DFT-r2SCAN run on K2BaSiTe4 [No. 121] finished: r2SCAN band gap before spin-orbit correction = 1.41 eV
PET-OMat-S (machine-learned potential) run on Co3Sn2AgIn2 [No. 160] (remark: without LO-TO splitting) finished: ω_max(Γ) = 194 cm^-1
DFT-r2SCAN run on GdTa4O12 [No. 6] finished: energy above the hull (EAH) = 98 meV/atom, atomization energy per atom = 7.17 eV per atom, volumetric mass density = 7.69 g/cc, formation energy E_f calculated with spin–orbit coupling (SOC) = -3.057 eV per atom
DFT-r2SCAN run on Ca2La4Ti5O18 [No. 166] finished: effective mass of electrons in the (001) plane = 1.1 m_e
r²SCAN+rVV10 run on WTeSe on HfS2 finished: interfacial binding energy (Eb) = 15.80 meV/Å², interfacial distance = 3.396 Å, interfacial dipole shift = -0.084 eV
r²SCAN+rVV10 run on TlIrOCl4 [No. 12] finished: bulk layer spacing d = 5.60 Å, shortest interlayer contact = 3.40 Å
DFT-PBEsol run on BaPt4Mg [F-43m] finished: lowest ω_opt(Γ) (< 0 if imaginary) = 67.49 cm^-1
DFT-r2SCAN run on Ba2CuO3 [No. 71], (101) surface, Ba-terminated, with O beneath, from the bulk band edges (remark: The ionisation energy lies outside the usual range, so it may be wrong) finished: conduction band minimum below the vacuum level = 0.62 eV
r²SCAN + SOC run on Y3GaTe6 [No. 36] finished: SOC-induced valence-band spin splitting = 0.00 meV, spin splitting ΔCB = 4 meV
DFT-HSE06 run on V7Cr [No. 139], +1.5% (001) biaxial strain finished: D(E) averaged from about 0.2 eV below to about 0.2 eV above EF = 1.143 states/eV per atom, strain energy Es = 2.467 meV/atom, direction-averaged in-plane stress σip (positive for tension) = 1.516 GPa
DFT-r2SCAN run on Sr2Pt4ZnGe3 [P-4m2] (remark: metallic, and in good metals electrons carry most of the heat) finished: K/G = 5.67, longitudinal elastic wave velocity (vl) = 3.62 km s⁻¹, transverse elastic wave velocity vt = 1.37 km s⁻¹, mean sound velocity vm = 1.55 km s⁻¹, Debye temperature = 171 K, glass limit of κ_lat = 0.49 W m⁻¹ K⁻¹
DFT-r2SCAN run on Hf2FePtSb2 [No. 122] finished: energy above the hull (EAH) = 0.0 meV/atom, atomization energy per atom = 5.44 eV per atom, volumetric mass density = 11.87 g/cc, formation energy E_f calculated with spin–orbit coupling (SOC) = -0.740 eV per atom
r²SCAN+rVV10 run on SrI2 [Pbca] finished: enthalpy of formation = -1.94 eV per atom; vs lab value: formation enthalpy = -568 kJ/mol, or -1.96 eV/atom (orthorhombic)
DFT (LDA) run on PbSe2 [Pa-3], -1.2% biaxial strain in the (111) plane finished: lowest ω_opt(Γ) (< 0 if imaginary) = 17.28 cm^-1
PET-MAD-S 1.6 (machine-learned potential) run on YHfZr2 [No. 65] finished: lowest ω_opt(Γ) (< 0 if imaginary) = 57.25 cm^-1
DFT-r2SCAN run on Sc4Pd2AgGa [No. 166] finished: Sc 3d partial density of states at the Fermi level per eV per Sc atom = 0.72, Pd 4d partial density of states at the Fermi level per eV per Pd atom = 0.19, Ag 4d partial density of states at the Fermi level per eV per Ag atom = 0.052, Ga 4s partial density of states at the Fermi level per eV per Ga atom = 0.030, Ga 4p partial density of states at the Fermi level per eV per Ga atom = 0.30
DFT-r2SCAN run on H-type La2Si2O7 [P-1] finished: rms vibrational amplitude of lanthanum along a single axis at T = 0 K = 0.034 Å, rms vibrational amplitude of silicon along a single axis at T = 0 K = 0.041 Å, rms vibrational amplitude of oxygen along a single axis at T = 0 K = 0.058 Å
HSEsol run on MgZnO2 [No. 115] finished: mean atomic volume = 11.6 A^3/atom
GW (G0W0@HSE06) run on Na15Sn4ReO18F2 [No. 2] finished: calculated energy gap = 5.27 eV
BEEF-vdW against the same mixture relaxed again run on ScZr3N4 [No. 221], compare: mixture finished: formation energy from competing phases (BEEF-vdW) = -1 meV/atom
DFT-r2SCAN run on Ca2B2O5 (dicalcium diborate) [No. 14] finished: average Bader volume of Ca = 12.0 Å3, average Bader volume of B = 1.6 Å3, average Bader volume of O = 16.2 Å3
DFT-r2SCAN run on TiNiIrGa [No. 216] finished: magnetic moment per atom = 0.00 μ_B/atom
GW (G0W0@HSE06) run on Bi2Si2O7 [No. 12] finished: calculated lowest direct bandgap = 4.237 eV
DFT-r2SCAN run on CaPb2MgO6 [No. 146] finished: K0 = 123 GPa